| Crystal | Space group | System | Method | Remark | Result |
|---|---|---|---|---|---|
| Pd(111)/B-terminated CuAl2-type Ta2B(001) | - | - | r2SCAN+rVV10 | this method failed its lab check | W_sep 4.49 J m⁻²; W_ad (capped at 2γ_metal) 3.78 J m⁻²; wetting angle θ 0 deg |
| CsLiMnTe2 | I-4m2 | neutral Mn vacancy, 45-atom cell | PBEsol+DMFT | not the ground state | maximum dynamically screened moment of a d shell in the paramagnetic state 4.777 Bohr magnetons; largest instantaneous d-shell magnetic moment 4.802 Bohr magnetons |